We ran r²SCAN and r²SCAN+rVV10 on AgAlGeSe4 (I-4) and found that its maximum Pockels coefficient r$_{max}$ is 5.22 pm/V, its maximum electro-optic figure of merit n³r is 98.8 pm/V and its maximum n³r/ε with ε along the applied field is 10.6 pm/V.
We ran r²SCAN+rVV10 on ZrLi$_{2}$Cs$_{2}$Te$_{4}$ (C222, #21) and found that its mean energy of the filled tellurium 5p states measured from the valence band edge is -1.55 eV.
We ran r2SCAN on SrLaPd5Ge2 (P4/mmm) and found that its L* value is 76, its CIELAB a* is 1, its b* value is 8 and its C*$_{ab}$ is 8.
When Sn$_{4}$AsI$_{5}$ (C2/m, #12) is calculated with PET-OMat-S (machine-learned potential), the lowest zone-center optical phonon frequency (negative if imaginary) is -34.35 cm^-1.
When LiCuV4O12 (C2) is calculated with r2SCAN, the magnetisation μ$_{0M}$ is 0.10 T.
We ran r2SCAN on Cu$_{4}$ZnS$_{4}$Te (I$\bar{4}$, #82) (remark: without LO-TO splitting) and found that its highest phonon wavenumber at q = 0 (without LO–TO splitting) is 327 cm^-1.
When InAg$_{2}$Cs$_{3}$F$_{9}$ (P$\bar{3}$m1, #164) is calculated with HSE06, the size of the largest magnetic moment inside any silver atomic sphere is 0.30 Bohr magnetons and the size of the largest magnetic moment inside any fluorine atomic sphere is 0.12 Bohr magnetons.
We ran HSE06 on Ca$_{3}$N$_{4}$ (C2/m, #12) and found that its calculated E$_{g}$ (direct) is 0.47 eV, its calculated band gap with SOC is 0.41 eV and its calculated lowest direct energy gap with spin–orbit effects is 0.47 eV.
We ran r2SCAN on Sr2In (Cmcm) and found that its magnetisation μ$_{0M}$ is 0.021 T and its spin polarization at the Fermi level is 17 %.
We ran PBEsol on ZnBa$_{3}$P$_{2}$O (P4/mmm, #123) (at 3 GPa) and found that its volume is 28 A^3/atom.
We ran r2SCAN on InAlP2S8 (P222) and found that its refractive index n$_{a}$ (E ∥ a) is 1.981, its refractive index for light polarized along the b axis is 2.024 and its refractive index for light polarized along the c axis is 1.907.
We ran r2SCAN on ZnAuMgLa (F$\bar{4}$3m, #216) and found that its bulk modulus K is 67 GPa.